DFT results

Cu6ScO8 (space group Fm-3m) by HSE06 hybrid DFT -> sizes of the largest moments within atomic spheres (Cu) 0.70 μB, sizes of the largest moments within atomic spheres (O) 0.19 μB